We ran derived from Eliashberg theory (on r2SCAN's linear response, with PBEsol's spin-orbit correction) on tetragonal La₅SbTe₄ in #87 (spin-orbit: if heavy) and found that its thermodynamic critical field H_c at 0 K is 0 mT.